Calculations on MgHg2CdS4 (P-4m2, no. 115) with DFT (r2SCAN) yield a unit cell volume of 400.0 Å³, a number of formula units Z of 2 and a volume per atom of 25.00 Å³.
Calculations on Zr2PdZn2 (P4/mbm, no. 127) with DFT-PBEsol yield a unit cell volume (Z = 2) of 172.5 Å³.
Calculations on WTa (Cmm2, no. 35) with EAM (force field) yield a unit cell volume (16 atoms) of 268.6 Å³.
Calculations on Cu4TaO4 (P2/c, no. 13) with DFT (r2SCAN) yield a unit cell volume (Z = 8) of 924.5 Å³.
Calculations on La2ScGaC (P4/mmm, no. 123) with DFT-PBEsol yield a unit cell volume (5 atoms) of 119.1 Å³.
With DFT (r2SCAN), we obtain for In3TaS4 (I-43m, no. 217) a unit cell volume of 446.2 Å³ and a number of atoms in the cell of 16.
Calculations on lutetium(III) nitride (Fm-3m, no. 225) with DFT (LDA) yield a unit cell volume (8 atoms) of 101.4 Å³ and a volume per atom of 12.67 Å³.
With PET-MAD-S 1.6 (machine-learned potential), we obtain for Sr2WAgO6 (C2/m, no. 12) a unit cell volume of 274.4 Å³ and a number of atoms in the cell of 20.
Calculations on In4HgTe3 (P2/c, no. 13) with DFT (r2SCAN) yield a unit cell volume of 481.0 Å³ and a number of atoms in the cell of 16.
With DFT-PBE, we obtain for carborundum (P-6m2, no. 187) a unit cell volume (2 atoms) of 18.28 Å³.
Calculations on TiMoHfC3 (P3m1, no. 156) with MS-B86bl yield a unit cell volume of 164.8 Å³ and a number of atoms in the cell of 12.
Calculations on Tl6PbI8 (Fm-3m, no. 225) with r2SCANh yield a unit cell volume of 2785 Å³ and a number of atoms in the cell of 60.
Calculations on Ca2ZnO2Cl2 (I4/mmm) with PBEsol+D3 yield a unit cell volume of 218.4 Å³ and a number of formula units Z of 2.
With MACE-MPA-0 (machine-learned potential), we obtain for Zr3GeO8 (Pmm2, no. 25) a unit cell volume (Z = 1) of 138.4 Å³ and a volume per atom of 11.53 Å³.
Calculations on YbGaAlSe2S2 (P4, no. 75) with DFT (r2SCAN) yield a unit cell volume (14 atoms) of 325.5 Å³ and a volume per atom of 23.25 Å³.
With DFT (r2SCAN), we obtain for LuMoN3 (C2/c, no. 15) a unit cell volume (Z = 8) of 590.4 Å³ and a volume per atom of 14.76 Å³.
Calculations on InGa2AlSbAs3 (Amm2, no. 38) with DFT-PBEsol yield a unit cell volume of 408.8 Å³, a number of atoms in the cell of 16 and a volume per atom of 25.55 Å³.
With PET-OMat-S (machine-learned potential), we obtain for BVC2 (P63mc, no. 186) a unit cell volume of 72.54 Å³ and a number of formula units Z of 2.
Calculations on Y2TeI4 (C2/m, no. 12) with DFT (r2SCAN) yield a unit cell volume of 534.1 Å³ and a number of atoms in the cell of 14.
Calculations on tetrachlorostannane (P2/c, no. 13) with PBE+D3(BJ) (remark: doubtful) yield a unit cell volume (10 atoms) of 272.1 Å³.
Calculations on Na2Si4O9 (C2/m) with DFT (r2SCAN) yield a unit cell volume of 846.6 Å³ and a number of formula units Z of 4.
Calculations on NiCu2Al (F-43m, no. 216) with DFT-PBEsol yield a unit cell volume (16 atoms) of 185.3 Å³.
With DFT-PBEsol, we obtain for Ti6W5Co (Immm, no. 71) a unit cell volume (24 atoms) of 360.9 Å³.
Calculations on CdAlAsTe (R3m, no. 160) with DFT (LDA) yield a unit cell volume (hexagonal axes, 12 atoms) of 324.2 Å³ and a volume per atom of 27.02 Å³.